Simulation summary

| Crystal | Symmetry | Theory | Result |
|---|---|---|---|
| KLiTe(001) surface | P4/nmm, #129 | HSE06, as a correction to r²SCAN | surface HSE06-calculated ionization energy (IE) 3.53 eV; surface EA (HSE06) 0.12 eV |
| Te$_{2}$SO$_{7}$(010) surface | Pmn2$_{1}$, #31 | HSE06, as a correction to r²SCAN+rVV10 | surface HSE06-calculated ionization energy (IE) 9.21 eV; electron affinity χ of the lowest-energy surface calculated with HSE06 4.23 eV |
| Ti$_{2}$V$_{4}$O$_{9}$(01$\bar{1}$2) surface | P$\bar{3}$c1, #165 | HSE06, as a correction to r²SCAN+rVV10 | surface HSE06-calculated ionization energy (IE) 4.29 eV; electron affinity χ of the lowest-energy surface calculated with HSE06 2.80 eV |